| Formula | Space group | Method | Result |
|---|---|---|---|
| NaCa3SiS3 | I-43m | r2SCAN | unit cell volume 1498 Å³; number of formula units Z 8 |
| ordered MgS0.8Se0.2 | R3m, no. 160 | PET-OMAD-S+D3(BJ) (machine-learned potential) | unit cell volume (hexagonal axes, 30 atoms) 675.7 Å³ |
| U2CoSb4 | P-4m2 | r2SCAN | unit cell volume (Z = 1) 175.6 Å³; volume per atom 25.08 Å³ |
| Ba2ISb | R-3m, no. 166 | r2SCAN+rVV10 | unit cell volume (hexagonal axes, Z = 3) 542.3 Å³; volume per atom 45.19 Å³ |
| RaSrSi | Pnma | r2SCAN | unit cell volume 455.2 Å³; number of formula units Z 4 |
| Ga4N3P | Cm | LDA | unit cell volume (16 atoms) 214.2 Å³ |
| GaInO6Sc2 | R3, no. 146 | vdW-DF-cx | unit cell volume (hexagonal axes) 348.9 Å³; number of formula units Z 3; volume per atom 11.63 Å³ |
| Li2MgO2 | P42/nmc | HSE06 | unit cell volume (10 atoms) 96.50 Å³ |